Simulation summary

At the r²SCAN + SOC level, Na2YbCdSb2 (Pmc21) (remark: The undoped crystal's own electrons and holes change the coefficient by 10 μV/K or more up to 10²¹ per cm³ at 300 K, up to 10²¹ at 600 K and up to 10²¹ at 900 K, and the second set's often at heavier doping and lower temperature too. Those values, of which some even have their sign reversed, hang on the overlap, and on giving electrons and holes the same relaxation time. r2SCAN can close a real gap. HSE06 gives these bands a gap of 0.68 eV; The holes are so heavy that they may hop rather than move in bands, which the calculation assumes) shows an intrinsic σ/τ along c at 300 K of 4.2 ×10¹⁸ per Ω m s, an intrinsic σ/τ along c at 600 K of 13 ×10¹⁸ per Ω m s and an intrinsic σ/τ along c at 900 K of 21 ×10¹⁸ per Ω m s.
According to r²SCAN + SOC, kesterite-type Cu2ZnSnS4 (remark: The undoped crystal's own electrons and holes change the coefficient by 10 μV/K or more up to 10¹⁸ per cm³ at 600 K and up to 10¹⁹ at 900 K, and the second set's often at heavier doping and lower temperature too. Those values, of which some even have their sign reversed, hang on the gap, and on giving electrons and holes the same relaxation time. r2SCAN usually makes a gap too narrow. HSE06 gives these bands a gap of 1.32 eV) has a σa/τ (undoped, 300 K) of 0.00015 ×10¹⁸ per Ω m s, a σa/τ (undoped, 600 K) of 0.047 ×10¹⁸ per Ω m s, a σa/τ (undoped, 900 K) of 0.39 ×10¹⁸ per Ω m s, an intrinsic σ/τ along c at 300 K of 0.00016 ×10¹⁸ per Ω m s, an intrinsic σ/τ along c at 600 K of 0.047 ×10¹⁸ per Ω m s and an intrinsic σ/τ along c at 900 K of 0.38 ×10¹⁸ per Ω m s.
At the r²SCAN + SOC level, Ba2Pt3O8 (C2/m) (remark: The undoped crystal's own electrons and holes change the coefficient by 10 μV/K or more up to 10¹⁸ per cm³ at 900 K, and the second set's often at heavier doping and lower temperature too. Those values hang on the gap, and on giving electrons and holes the same relaxation time. r2SCAN usually makes a gap too narrow. HSE06 gives these bands a gap of 2.56 eV) shows an intrinsic electrical conductivity in the most conductive direction divided by the relaxation time at 600 K of 0.00011 ×10¹⁸ per Ω m s, an intrinsic electrical conductivity in the most conductive direction divided by the relaxation time at 900 K of 0.0082 ×10¹⁸ per Ω m s, an undoped conductivity-to-relaxation-time ratio in the second most conductive principal direction at 600 K of 7.7e-05 ×10¹⁸ per Ω m s, an undoped conductivity-to-relaxation-time ratio in the second most conductive principal direction at 900 K of 0.0054 ×10¹⁸ per Ω m s, a smallest eigenvalue of the σ/τ tensor at zero doping and 600 K of 5.9e-05 ×10¹⁸ per Ω m s and a smallest eigenvalue of the σ/τ tensor at zero doping and 900 K of 0.0045 ×10¹⁸ per Ω m s.
According to r²SCAN+U + SOC, hexagonal SrNiO3 (No. 186) has an electrical conductivity per relaxation time σ/τ of the undoped material at 900 K of 0.00020 ×10¹⁸ per Ω m s.
According to r²SCAN + SOC, tetragonal AgAl3As2Se2 (No. 115) has a σa/τ (undoped, 900 K) of 0.00040 ×10¹⁸ per Ω m s and an intrinsic σ/τ along c at 900 K of 0.00018 ×10¹⁸ per Ω m s.
At the HSE06 + SOC level, tetragonal ordered Mg0.5Hg0.5SnAs2 (No. 82) shows an electrical conductivity per relaxation time σ/τ of the undoped material at 300 K of 0.00037 ×10¹⁸ per Ω m s, an electrical conductivity per relaxation time σ/τ of the undoped material at 600 K of 0.056 ×10¹⁸ per Ω m s and an electrical conductivity per relaxation time σ/τ of the undoped material at 900 K of 0.36 ×10¹⁸ per Ω m s.
At the HSE06 + SOC level, orthorhombic ordered Hg0.5Cd0.5Te (No. 31) shows an intrinsic σ/τ along c at 300 K of 0.00013 ×10¹⁸ per Ω m s, an intrinsic σ/τ along c at 600 K of 0.032 ×10¹⁸ per Ω m s and an intrinsic σ/τ along c at 900 K of 0.24 ×10¹⁸ per Ω m s.
According to HSE06 + SOC, tetragonal ZnSnAs2 (No. 115) has an electrical conductivity per relaxation time σ/τ of the undoped material at 300 K of 0.00015 ×10¹⁸ per Ω m s, an electrical conductivity per relaxation time σ/τ of the undoped material at 600 K of 0.033 ×10¹⁸ per Ω m s and an electrical conductivity per relaxation time σ/τ of the undoped material at 900 K of 0.29 ×10¹⁸ per Ω m s.
According to HSE06 + SOC, defect chalcopyrite CdGa2Te4 (I-4) has a σa/τ (undoped, 900 K) of 0.00014 ×10¹⁸ per Ω m s and an intrinsic σ/τ along c at 900 K of 0.00012 ×10¹⁸ per Ω m s.
At the r²SCAN + SOC level, monoclinic KPrPdO3 (No. 12) (remark: The undoped crystal's own electrons and holes change the coefficient by 10 μV/K or more up to 10¹⁸ per cm³ at 600 K and up to 10²⁰ at 900 K, and the second set's often at heavier doping and lower temperature too. Those values, of which some even have their sign reversed, hang on the gap, and on giving electrons and holes the same relaxation time. r2SCAN usually makes a gap too narrow. In the DFT code and without spin-orbit coupling, HSE06 gives these bands a gap of 2.33 eV) shows an electrical conductivity per relaxation time σ/τ of the undoped material at 600 K of 0.013 ×10¹⁸ per Ω m s and an electrical conductivity per relaxation time σ/τ of the undoped material at 900 K of 0.28 ×10¹⁸ per Ω m s.
At the r²SCAN + SOC level, tetragonal CuGaI4 (No. 82) shows a σa/τ (undoped, 900 K) of 0.00017 ×10¹⁸ per Ω m s and an intrinsic σ/τ along c at 900 K of 0.00010 ×10¹⁸ per Ω m s.
At the r²SCAN + SOC level, monoclinic Ta2PtSe7 (No. 12) (remark: The undoped crystal's own electrons and holes change the coefficient by 10 μV/K or more up to 10²⁰ per cm³ at 300 K, up to 10²¹ at 600 K and up to 10²¹ at 900 K, and the second set's often at heavier doping and lower temperature too. Those values, of which some even have their sign reversed, hang on the overlap, and on giving electrons and holes the same relaxation time. r2SCAN can close a real gap. HSE06 gives these bands no gap) shows an electrical conductivity per relaxation time σ/τ of the undoped material at 300 K of 17 ×10¹⁸ per Ω m s, an electrical conductivity per relaxation time σ/τ of the undoped material at 600 K of 17 ×10¹⁸ per Ω m s and an electrical conductivity per relaxation time σ/τ of the undoped material at 900 K of 18 ×10¹⁸ per Ω m s.